DFT results

triclinic C$_{14}$H$_{24}$Cl$_{2}$N$_{4}$O$_{10}$ in P$\bar{1}$ | r²SCAN+rVV10 | nearest neighbours (H–O): 0.97 Å | nearest neighbours (H–N): 1.04 Å | nearest neighbours (C–H): 1.08 Å | nearest neighbours (C–N): 1.34 Å | nearest neighbours (C–C): 1.39 Å | nearest neighbours (O–Cl): 1.44 Å
cubic TmN in Fm$\bar{3}$m, (110)-oriented surface, a half layer of TmN termination above TmN | r²SCAN | outer atoms move out from slab middle (Tm): -0.20 Å | outer atoms move out from slab middle (N): -0.23 Å
PdNi6Co3Sn2 in P-3m1 | r²SCAN | energy of formation: 0.03 eV/atom
NaBiS2 in R-3m | MACE-MPA-0 (machine-learned potential) | volume: 24.5 Å³/atom
cubic K$_{8}$TiP$_{4}$ in Fd$\bar{3}$m | HSE06 | calculated band gap: 1.26 eV
Co2FeGa in Fm-3m | vdW-DF2 | spin moment of Co: 1.24 μB | spin moment of Fe: 2.77 μB
orthorhombic HfZr$_{3}$O$_{8}$ in C222, neutral interstitial hafnium (Hf$_{i}$), pure-element reservoirs, 36-atom supercell | r²SCAN+D3(BJ) (remark: doubtful: it includes the strain energy of another functional's geometry) | defect formation energy: 3.82 eV
tetragonal AgCu$_{2}$SbSe$_{4}$ in I$\bar{4}$2m | r²SCAN | bulk modulus: 59 GPa
cubic Li$_{4}$Cu$_{3}$AcF$_{12}$ in Im$\bar{3}$ | r²SCAN | calculated whole band gap of the insulating spin: 4.84 eV
hexagonal Ir in P6$_{3}$/mmc | PBEsol with spin–orbit coupling | resistivity rise at 300 K: 0.36 % per K | resistivity at 77 K: 1.4 μΩ cm | resistivity of 8nm wire along best of three axes at 300 K: 13 μΩ cm | current weighted mean free path at 300 K: 5.5 nm | Drude lifetime at 300 K: 8.4 fs | electronic thermal conductivity by Wiedemann Franz at 300 K: 78 W/(m K)
Mo$_{0.75}$W$_{0.25}$Te$_{2}$/MoSeS bilayer | r²SCAN+rVV10 with HSE06 band edges | electron barrier from the lower sheet into the upper: 0.588 eV
tetragonal Y$_{4}$RuAg$_{3}$ in P4/mmm | r²SCAN | unscreened plasma energy of free electrons: 4.65 eV | least unscreened plasma energy over polarisations: 4.47 eV | lowest plasmon: 11.51 eV | plasmonic quality −ε1/ε2 at 633 nm: 0.22 | sunlight absorbed by an opaque piece: 41 % | daylight through a 10 nm film: 40 %
C12H24CuN10O8 in P-1 | r²SCAN+rVV10 | site moments (Cu): 0.70 μB
monoclinic Hg$_{2}$Sb$_{3}$Cl in C2/c | r²SCAN+rVV10 | energy above hull: 15 meV/atom | cohesive energy: 2.10 eV/atom | density: 7.25 g/cm³ | formation energy with spin-orbit coupling: -0.240 eV/atom
monoclinic Ga$_{7}$P$_{3}$As$_{2}$Sb$_{2}$ in Cm, neutral interstitial fluorine atom (F$_{i}$), pure-element reservoirs, 42-atom supercell | PBEsol | defect formation energy: -2.24 eV
tetragonal CoPd$_{12}$Sn$_{3}$ in P4/mmm | r²SCAN | mean Bader basin volume (Co): 11.3 Å³ | mean Bader basin volume (Pd): 16.0 Å³ | mean Bader basin volume (Sn): 15.4 Å³
orthorhombic Y$_{2}$MnRh$_{2}$ in Immm | r²SCAN | volume: 20.3 Å³/atom
orthorhombic CdZnO$_{2}$ in Pna2$_{1}$, (110)-oriented surface, CdO termination above CdO and, on the other side, Cd termination above O | r²SCAN | mean surface energy: 1.03 J/m² | mean tensile surface stress averaged over directions: -0.4 N/m
orthorhombic Mg$_{5}$Sn$_{3}$ in Cmmm | r²SCAN | states at the Fermi level per eV per atom of its element (Sn 5s): 0.028 | states at the Fermi level per eV per atom of its element (Sn 5p): 0.55
tetragonal Ba$_{5}$In$_{2}$Bi in I4/mcm, (001)-oriented surface, Bi termination above 2 Ba and, on the other side, 2 Ba termination above BaIn$_{2}$ | r²SCAN | mean surface energy: 0.40 J/m² | mean tensile surface stress averaged over directions: 0.0 N/m
strontium chromium cobalt phosphide SrCrCoP2 in No. 119 | r²SCAN | mean Bader basin volume (Sr): 18.4 Å³ | mean Bader basin volume (Cr): 11.1 Å³ | mean Bader basin volume (Co): 12.9 Å³ | mean Bader basin volume (P): 22.9 Å³
orthorhombic V$_{3}$C in Pmmn | r²SCAN | shear modulus: 110 GPa | Young's modulus: 282 GPa | Poisson ratio: 0.29 | density: 5.94 g/cm³ | hydrostatic bulk modulus: 219 GPa | universal anisotropy index: 0.14
monoclinic BaN in C2/m | r²SCAN+rVV10 | field gradient Vzz (Ba): -12.2 ×10²¹ V/m² | field gradient's asymmetry (Ba): 0.53 | quadrupole coupling size (Ba): 69.4 MHz | highest NQR line (Ba): 36.3 MHz | field gradient Vzz (N): 1.85 ×10²¹ V/m² | field gradient's asymmetry (N): 0.65
orthorhombic AgAlO$_{2}$ | r²SCAN with spin–orbit coupling (remark: The undoped crystal's own electrons and holes change the coefficient by 10 μV/K or more up to 10¹⁸ per cm³ at 900 K, and the second set's often at heavier doping and lower temperature too. Those values hang on the gap, and on giving electrons and holes the same relaxation time. r2SCAN usually makes a gap too narrow. HSE06 gives these bands a gap of 2.35 eV) | undoped conductivity over relaxation time (900 K): 0.0078 ×10¹⁸ per Ω m s
monoclinic TlEuW$_{2}$O$_{8}$ in C2/c | r²SCAN | electron density of states mass: 8.0 m_e | effective density of conduction states at 300 K: 5.7e+20 per cm³ | distance to the next conduction band of its spin: 0.00 eV | distance to the conduction bottom of the other spin: 3.27 eV | hole mass: 2.2 m_e | hole density of states mass: 1.8 m_e
BeO in P42/mnm, -2% uniaxial strain along [110] | PBEsol | lowest optical phonon at the zone centre (negative if imaginary): 175.8 cm⁻¹
cubic Ba$_{2}$LaReO$_{6}$ in Fm$\bar{3}$m | r²SCAN | states at Fermi level with spin-orbit coupling: 0.35 per eV per atom
Pa-3 RuS2(100) on I-42m Cu2WS4(001) | r²SCAN+rVV10 | work of separation: 0.813 J/m² | shortest distance across: 2.51 Å | interface dipole: 0.144 eV
tetragonal Co$_{2}$B in I4/mcm | r²SCAN | states at the Fermi level per eV per atom of its element (Co 3d): 0.52 | states at the Fermi level per eV per atom of its element (B 2p): 0.11
hexagonal Mn$_{2}$CoPo$_{3}$ in P6$_{3}$/mcm | r²SCAN | energy of formation: -0.07 eV/atom
orthorhombic SrCuIn$_{2}$ in Cmcm | r²SCAN | colour CIELAB (L*): 79 | colour CIELAB (a*): -1 | colour CIELAB (b*): -1 | colour CIELAB (C*): 1
triclinic C$_{38}$H$_{40}$Cl$_{6}$N$_{6}$O$_{2}$S$_{2}$ in P$\bar{1}$ | r²SCAN+D3(BJ) (remark: doubtful: the cell isn't fully relaxed; without LO-TO splitting) | top optical phonon: 3195 cm-1